DFT results

| Formula | Symmetry | Functional | Result |
|---|---|---|---|
| BaPbTi2O6 | Amm2 | GGA-PBE | volume of the conventional unit cell (20 atoms) 265.5 Å³ |
| wolfram | - | GGA-PBE | volume of the conventional unit cell (2 atoms) 32.02 Å³ |
| Kr | Im-3m | rVV10 | volume of the conventional unit cell 85.35 Å³; number of atoms in the cell 2; volume per atom 42.68 Å³ |
| Fr2PdBr4 | No. 136 | r²SCAN+rVV10 | volume of the conventional unit cell 587.4 Å³; number of formula units Z 2; volume per atom 41.96 Å³ |
| Mn2AlO5 | Cmcm | PBE+U | volume of the conventional unit cell (32 atoms) 348.8 Å³ |
| Mn2RhN | P-6m2 | GGA-PBEsol | volume of the conventional unit cell (4 atoms) 39.08 Å³; volume per atom 9.771 Å³ |
| Sr2AgAuO4 | No. 12 | GGA-PBEsol | volume of the conventional unit cell (16 atoms) 245.1 Å³ |
| epsilon-Cu3Sn | No. 59 | MACE-MPA-0 (machine-learned potential) | volume of the conventional unit cell (8 atoms) 115.4 Å³; volume per atom 14.43 Å³ |
| La3In3Sc2O12 | No. 146 | r²SCAN | volume of the conventional unit cell (hexagonal axes, 60 atoms) 880.3 Å³ |
| BeAu2Br4 | No. 121 | rSCAN | volume of the conventional unit cell (Z = 2) 398.8 Å³ |
| ferberite (ferrous tungstate) | No. 13 | r²SCAN+U | volume of the conventional unit cell 135.2 Å³; number of atoms in the cell 12; volume per atom 11.27 Å³ |
| Mn2Te3 | No. 167 | MACE-MPA-0 (machine-learned potential) | volume of the conventional unit cell (hexagonal axes, Z = 6) 773.0 Å³ |